{"compound": "CaBe5As4", "space_group": "P-3m1", "method": "PET-MAD-S 1.6 (machine-learned potential)", "formation energy [eV per atom]": -0.34}
{"compound": "FrCeTe2", "space_group": "R-3m", "method": "r²SCAN+rVV10", "density [g/cm³]": 5.96, "formation energy with spin-orbit coupling [eV/atom]": -1.635}
{"compound": "Y8P3NSe4", "space_group": "R-3m", "method": "DFT (r2SCAN)", "states at the Fermi level [per eV per atom]": 0.31}
{"compound": "Li4Yb3Ge2N6", "space_group": "C2/m", "method": "DFT (r2SCAN)", "colour CIELAB (L*)": 45, "colour CIELAB (a*)": 2, "colour CIELAB (b*)": -4, "colour CIELAB (C*)": 5}
{"compound": "HfZrO4", "space_group": "P-1", "system": "Zr_i", "method": "hybrid DFT (HSE06)", "remark": "further charges may be stable", "transition level above valence band (+4/+3) [eV]": 2.85, "transition level below conduction band (+4/+3) [eV]": 2.58, "transition level above valence band (+3/+2) [eV]": 3.61, "transition level below conduction band (+3/+2) [eV]": 1.82, "transition level above valence band (+2/+1) [eV]": 3.99, "transition level below conduction band (+2/+1) [eV]": 1.44}
{"compound": "BaSrZr2O6", "space_group": "Cmmm", "system": "negative charge carriers (e⁻)", "method": "HSE06 with spin–orbit coupling", "highest power factor over relaxation time (300 K) [×10¹⁰ W/(m K² s)]": 7.9, "highest power factor over relaxation time (600 K) [×10¹⁰ W/(m K² s)]": 30, "highest power factor over relaxation time (900 K) [×10¹⁰ W/(m K² s)]": 59}
{"compound": "ZnCdTe2", "space_group": "P-4m2", "system": "+3% uniaxial strain along [110], other dimensions held", "method": "hybrid DFT (HSE06)", "calculated band gap [eV]": 1.60}
{"compound": "Na2PuBr2Cl4", "space_group": "C2/m", "method": "hybrid DFT (HSE06)", "calculated band gap [eV]": 1.97}